Calculated properties

| Formula | Symmetry | System | Method | Result |
|---|---|---|---|---|
| K₂Na₃At₅ | C2/m, monoclinic | - | r2SCAN+rVV10 | electric field gradient V_zz at K -0.13 ×10²¹ V/m²; EFG asymmetry (K) 0.33; abs(C_Q) for K 0.190 MHz; frequency of the uppermost K NQR line 0.097 MHz |
| SrZr(PO₄)₂ (011) surface | P1̄, triclinic | top layer O, then 2 O | r²SCAN | E_SS − E_V (filled surface states) 0.91 eV; scalar surface stress ½ Tr f (positive if tensile) 0.7 N/m |
| yttrium copper silicide Y₃Cu₃Si | C2/m, monoclinic | - | r²SCAN | worst-axis ρ_0λ 38.8 ×10⁻¹⁶ Ω m² |
| rubidium cerium magnesium telluride RbCeMgTe₃ | Cmcm, orthorhombic | - | r2SCAN+rVV10 | electron m* (∥ a) 12 m0; conduction-band effective mass along c 22 m0 |
| sodium zinc gallium oxide NaZn₂GaO₄ | I4̄2m, tetragonal | - | HSE | calculated E_g^dir 3.35 eV; calculated E_g^SOC 3.35 eV |
| Ba2GaSnP | P21/m | - | r2SCAN+rVV10 | C11 50.6 GPa; C12 15.9 GPa; C13 22.1 GPa; C22 81.4 GPa; C23 20.0 GPa; C33 52.8 GPa |
| Cu2F5 | C2/c | - | r²SCAN | electron DOS mass m_de 3.0 m0; 300 K effective density of conduction-band states N_C 1.3e+20 cm^-3; E(next same-spin CB) − E(lowest CB) 0.40 eV; hole effective mass m_h* 2.8 m0; hole DOS mass m_dh 7.9 m0; valence-band effective DOS at 300 K 5.5e+20 cm^-3 |
| indium iridium oxide In₂IrO₆ | Pnnm, orthorhombic | - | r²SCAN | average iridium spin moment with its induced spin polarisation included 2.7 μB |
| CsAuThTe3 | Cmcm | - | r2SCAN+rVV10 | nearest-neighbour bond length d(Au–Te) 2.77 angstrom; nearest-neighbour bond length d(Th–Te) 3.11 angstrom; nearest-neighbour bond length d(Cs–Te) 3.78 angstrom |
| sodium cerium copper chloride Na₂CeCuCl₈ | P1̄, triclinic | - | HSE | max abs(m) in Cu atomic spheres 0.67 μB |
| huntite-type ErAl₃(BO₃)₄ | - | - | a model fitted to full electron-phonon transport (PBEsol, on bands fitted to HSE06's) | maximum p-type power factor (direction-averaged, from a model fitted to full matrix elements) 1.0 μW/(cm K²); highest direction-averaged electron power factor (PF), modelled by a fit to full matrix elements 3.1 μW/(cm K²) |
| Tl3PbMn2Cl9 | P-3m1 | - | r2SCAN+U+rVV10 | calculated E_gap 3.65 eV |